Simulation summary

crystal  symmetry  functional  remark  result
La<sub>10</sub>OSe<sub>14</sub>  I4<sub>1</sub>/acd  LAK  -  cell volume (200 atoms) 5666 Å³; volume per atom 28.33 Å³
CaPbSb<sub>2</sub>Br<sub>4</sub>  P3m1  r2SCAN+rVV10  -  unit cell volume (Z = 1) 273.8 Å³
Ca<sub>2</sub>SnGeF<sub>8</sub>  P4mm  rVV10  -  volume of the unit cell (12 atoms) 173.2 Å³
NaTi<sub>2</sub>O<sub>4</sub>  Pnma  WC  -  volume of the conventional unit cell 290.3 Å³; number of formula units Z 4
Cs<sub>2</sub>CuP  Cmcm  r2SCAN+rVV10  -  cell volume V (Z = 4) 509.4 Å³; volume per atom 31.84 Å³
Cu3Au-type TiPt<sub>3</sub>  -  PET-OMAD-S (machine-learned potential)  -  unit cell volume 59.20 Å³; number of formula units Z 1
ScAgTe2  R3m  r2SCAN  -  cell volume (hexagonal axes, 12 atoms) 351.6 Å³
fluorite-type ScH2  Fm-3m  r2SCAN  -  conventional cell volume (Z = 4) 108.1 Å³; volume per atom 9.007 Å³
delta-AuSn  -  r2SCAN+rVV10  -  cell volume V (4 atoms) 90.44 Å³
SnNi<sub>3</sub>  Pmmn  PBEsol  -  volume of the conventional unit cell (8 atoms) 99.37 Å³
Sn<sub>3</sub>Cd<sub>2</sub>S<sub>5</sub>  C2/m  HSE06  -  volume of the conventional unit cell (Z = 2) 460.7 Å³
HfV<sub>2</sub>TiN<sub>2</sub>  Pm  PBEsol  doubtful: the cell's symmetry or starting geometry may have kept it from a lower structure  unit cell volume 71.44 Å³; number of formula units Z 1